Computed values

r2SCAN run on AcPd2F8 (space group Immm) finished: lightness in the CIE L*a*b* color space = 62, CIE a* = 20, b* = 3, CIE 1976 a,b chroma = 21
r2SCAN run on Be₃Pd₂Rh (space group No. 123) finished: lightness in the CIE L*a*b* color space = 79, CIE a* = 0.00, b* = 2, CIE 1976 a,b chroma = 2
r2SCAN run on tetragonal Ru₂Sn₃ finished: lightness in the CIE L*a*b* color space = 75, CIE a* = 0.00, b* = 2, CIE 1976 a,b chroma = 2
r2SCAN run on Au₉Sn₂Sr (space group No. 166) finished: lightness in the CIE L*a*b* color space = 80, CIE a* = 5, b* = 1, CIE 1976 a,b chroma = 5
r2SCAN run on Mg14AlSb (space group Amm2) finished: lightness in the CIE L*a*b* color space = 94, CIE a* = 0.00, b* = 0.00, CIE 1976 a,b chroma = 0.00
r2SCAN+rVV10 run on AgHg₂InSe₄ (space group No. 121) finished: lightness in the CIE L*a*b* color space = 63, CIE a* = -3, b* = 6, CIE 1976 a,b chroma = 7
r2SCAN run on CoFeP₂Sr (space group No. 119) finished: lightness in the CIE L*a*b* color space = 72, CIE a* = 1, b* = 8, CIE 1976 a,b chroma = 8
r2SCAN run on CuGaIrPd (space group No. 216) finished: lightness in the CIE L*a*b* color space = 78, CIE a* = 1, b* = -1, CIE 1976 a,b chroma = 1
r2SCAN run on CaCu₃Ir₄O₁₂ (space group No. 204) finished: lightness in the CIE L*a*b* color space = 57
r2SCAN run on AuLi₆Sn (space group No. 166) finished: lightness in the CIE L*a*b* color space = 83, CIE a* = -2, b* = 16, CIE 1976 a,b chroma = 16
r2SCAN run on BaPt₄Sn₁₂ (space group No. 204) finished: lightness in the CIE L*a*b* color space = 79, CIE a* = -3, b* = -2, CIE 1976 a,b chroma = 4
r2SCAN run on Ca₂CuGa₃Pt₄ (space group No. 115) finished: lightness in the CIE L*a*b* color space = 82, CIE a* = -2, b* = 8, CIE 1976 a,b chroma = 8
r2SCAN run on AlLaNi₃Zn (space group No. 10) finished: lightness in the CIE L*a*b* color space = 81, CIE a* = -1, b* = 6, CIE 1976 a,b chroma = 6
r2SCAN run on IrNi₃Sb₈ (space group No. 10) finished: lightness in the CIE L*a*b* color space = 80, CIE a* = -1, b* = -1, CIE 1976 a,b chroma = 2
r2SCAN run on Ta2RuSi2 (space group P4/mbm) finished: lightness in the CIE L*a*b* color space = 76, CIE a* = 0.00, b* = 1, CIE 1976 a,b chroma = 1
r2SCAN run on Mg₄NiRh₃ (space group No. 166) finished: lightness in the CIE L*a*b* color space = 82, CIE a* = -1, b* = 3, CIE 1976 a,b chroma = 3
r2SCAN run on CoNi₄Zn (space group No. 123) finished: lightness in the CIE L*a*b* color space = 84, CIE a* = 1, b* = 1, CIE 1976 a,b chroma = 2
r2SCAN run on Al₆CrTi (space group No. 123) finished: lightness in the CIE L*a*b* color space = 81, CIE a* = -2, b* = 4, CIE 1976 a,b chroma = 4
r2SCAN run on Y6PdP2Se3 (space group C2/m) finished: lightness in the CIE L*a*b* color space = 54, CIE a* = 1, b* = -7, CIE 1976 a,b chroma = 7
r2SCAN run on La3In4Al2 (space group C2/m) finished: lightness in the CIE L*a*b* color space = 80, CIE a* = 2, b* = 6, CIE 1976 a,b chroma = 6
r2SCAN run on InRhZr₂ (space group No. 123) finished: lightness in the CIE L*a*b* color space = 76, CIE a* = 2, b* = 0.00, CIE 1976 a,b chroma = 2
r2SCAN run on D03 Mg₃Pr finished: lightness in the CIE L*a*b* color space = 80, CIE a* = -9, b* = 3, CIE 1976 a,b chroma = 9
r2SCAN run on In₃LaMg (space group No. 119) finished: lightness in the CIE L*a*b* color space = 81, CIE a* = -1, b* = 0.00, CIE 1976 a,b chroma = 1
r2SCAN run on Cu8ZnAl2 (space group P-1) finished: lightness in the CIE L*a*b* color space = 83, CIE a* = 23, b* = 12, CIE 1976 a,b chroma = 26
r2SCAN run on GaTaZr (space group No. 69) finished: lightness in the CIE L*a*b* color space = 76, CIE a* = 2, b* = 0.00, CIE 1976 a,b chroma = 2
r2SCAN run on Ge₃RuSc₃ (space group No. 12) finished: lightness in the CIE L*a*b* color space = 72, CIE a* = -2, b* = -2, CIE 1976 a,b chroma = 2
r2SCAN run on SiZnZr (space group No. 62) finished: lightness in the CIE L*a*b* color space = 77, CIE a* = 1, b* = 4, CIE 1976 a,b chroma = 4
r2SCAN run on AlSrZn₃ (space group No. 107) finished: lightness in the CIE L*a*b* color space = 86, CIE a* = -9, b* = 14, CIE 1976 a,b chroma = 16
r2SCAN run on InNi₂Sn (space group No. 25) finished: lightness in the CIE L*a*b* color space = 75, CIE a* = 7, b* = 10, CIE 1976 a,b chroma = 12
r2SCAN run on Cr₂NiRh₅ (space group No. 139) finished: lightness in the CIE L*a*b* color space = 86, CIE a* = 1, b* = -1, CIE 1976 a,b chroma = 1
r2SCAN run on Ag₄In₂La (space group No. 139) finished: lightness in the CIE L*a*b* color space = 82, CIE a* = 0.00, b* = 2, CIE 1976 a,b chroma = 2
r2SCAN+rVV10 run on I (space group No. 71) finished: lightness in the CIE L*a*b* color space = 81, CIE a* = -2, b* = 24, CIE 1976 a,b chroma = 24